Computed values

r2SCAN run on A15 Mo3Ga in Pm-3n finished: conventional cell volume = 120.5 Å³, number of formula units Z = 2
PET-OMAD-S (machine-learned potential) run on TiNb2CN2 in P3m1 finished: unit-cell volume (Z = 1) = 61.91 Å³
WC run on O4 Ti1 W1 in I-4m2, No. 119 finished: cell volume V = 130.0 Å³, number of atoms in the cell = 12
LDA run on Al1 As2 B1 in P-4m2, No. 115 finished: cell volume V (4 atoms) = 70.40 Å³, volume per atom = 17.60 Å³
GFN1-xTB (tight binding) run on Ca1 S5 Ti2 in C2, No. 5 finished: unit cell volume = 848.2 Å³, number of atoms in the cell = 48
r2SCAN run on Magnéli phase V5O9 finished: conventional cell volume (28 atoms) = 279.2 Å³, volume per atom = 9.970 Å³
LDA run on SnGeTe2 in R-3m finished: unit cell volume (hexagonal axes, 12 atoms) = 335.4 Å³
r2SCAN run on Rh3 Sr2 Zn1 in R-3m, No. 166 finished: volume of the conventional unit cell (hexagonal axes, 18 atoms) = 343.2 Å³
HSE06 run on Ga2 Ge2 La1 in P-3m1, No. 164 finished: cell volume V (5 atoms) = 114.0 Å³, volume per atom = 22.81 Å³
PBE+D3(BJ) run on S in P3121 finished: cell volume V (3 atoms) = 71.50 Å³
r2SCAN run on Ac1 Br2 I1 in Cmcm, No. 63 finished: cell volume V (16 atoms) = 558.5 Å³
PET-OMat-S (machine-learned potential) run on Sr3SnSe in Pm-3m finished: unit-cell volume = 197.6 Å³, number of atoms in the cell = 5
PBEsol run on manganese(II) selenate in Cmcm, No. 63 finished: volume of the conventional unit cell = 312.9 Å³, number of formula units Z = 4, volume per atom = 13.04 Å³
r2SCAN+rVV10 run on Ni2 Te3 in R-3m, No. 166 finished: unit cell volume (hexagonal axes) = 642.9 Å³, number of atoms in the cell = 30
TM run on Al1 Mg3 in Fm-3m, No. 225 finished: unit cell volume = 319.7 Å³, number of atoms in the cell = 16, volume per atom = 19.98 Å³
r2SCAN run on In1 Sn7 V4 in Amm2, No. 38 finished: unit-cell volume (Z = 2) = 518.4 Å³, volume per atom = 21.60 Å³
r2SCAN+U run on Mn1 O5 Sc1 Ti1 in P2_12_12_1, No. 19 finished: conventional cell volume (32 atoms) = 348.8 Å³, volume per atom = 10.90 Å³
r2SCAN+rVV10 run on Cu3 N3 Nb2 S1 in P6_3/mmc, No. 194 finished: unit cell volume (Z = 2) = 227.5 Å³, volume per atom = 12.64 Å³
r2SCAN+rVV10 run on yttrium sesquiselenide in P2_1/m, No. 11 finished: cell volume = 288.9 Å³, number of formula units Z = 2, volume per atom = 28.89 Å³
r2SCAN run on Ba2 Ni1 Sr6 in Fm-3m, No. 225 finished: conventional cell volume (Z = 4) = 1868 Å³, volume per atom = 51.89 Å³
rVV10 run on Br1 Cl5 Hg4 I2 in Fmm2, No. 42 finished: conventional cell volume = 1507 Å³, number of atoms in the cell = 48, volume per atom = 31.40 Å³
r2SCAN+rVV10 run on KCaZnBr5 in C2/c finished: unit cell volume = 1049 Å³, number of atoms in the cell = 32
PBEsol run on Ni2 Pd1 Sn4 in P-1, No. 2 finished: unit cell volume (Z = 1) = 128.9 Å³
r2SCAN+U run on Mg1 Mn1 O2 in P2_1/m, No. 11 finished: conventional cell volume = 162.4 Å³, number of atoms in the cell = 16
PET-OMAD-S (machine-learned potential) run on Ga2NAs in P-4m2 finished: unit cell volume = 65.66 Å³, number of atoms in the cell = 4
PET-OMAD-S (machine-learned potential) run on MgAg2GeTe4 in C2 finished: volume of the conventional unit cell (Z = 2) = 499.0 Å³
HSE06 run on Ge4 Ti1 V2 Zr3 in Amm2, No. 38 finished: cell volume = 338.7 Å³, number of atoms in the cell = 20
r2SCAN run on Ag1 Cr1 Zr2 in P4/mmm, No. 123 finished: unit cell volume = 74.19 Å³, number of atoms in the cell = 4
r2SCAN run on Co1 La2 Sn2 in C2/m, No. 12 finished: volume of the conventional unit cell = 549.8 Å³, number of formula units Z = 4
r2SCAN run on Co5 Ni2 in C2/m, No. 12 finished: unit cell volume (14 atoms) = 149.2 Å³
r2SCAN run on B4 Ta3 in Immm, No. 71 finished: volume of the unit cell = 144.2 Å³, number of formula units Z = 2
PET-MAD-S 1.6 (machine-learned potential) run on zirconium(IV) sulfide in Pbca, No. 61 finished: unit-cell volume (Z = 8) = 482.5 Å³